{"formula": "BiITe/MoSe2 heterobilayer", "xc": "HSE06 with r²SCAN's spin-orbit shift", "calculated energy gap of the bottom layer [eV]": 1.79}